Computed values

According to r2SCAN + spin-orbit coupling, positive charge carriers (holes) in Ruddlesden–Popper Zr2Ba3O7 has a 600 K Seebeck coefficient when doped to 1e+18 carriers per cubic centimeter of 840 μV K⁻¹, a 600 K Seebeck coefficient when doped to 1e+19 carriers per cubic centimeter of 642 μV K⁻¹, a 600 K Seebeck coefficient when doped to 1e+20 carriers per cubic centimeter of 444 μV K⁻¹ and a 600 K Seebeck coefficient when doped to 1e+21 carriers per cubic centimeter of 247 μV K⁻¹.
At the r2SCAN + spin-orbit coupling level, CB electrons in TbNaSe2 (space group R-3m) shows a 600 K Seebeck coefficient when doped to 1e+18 carriers per cubic centimeter of -617 μV K⁻¹, a 600 K Seebeck coefficient when doped to 1e+19 carriers per cubic centimeter of -419 μV K⁻¹, a 600 K Seebeck coefficient when doped to 1e+20 carriers per cubic centimeter of -228 μV K⁻¹ and a 600 K Seebeck coefficient when doped to 1e+21 carriers per cubic centimeter of -79 μV K⁻¹.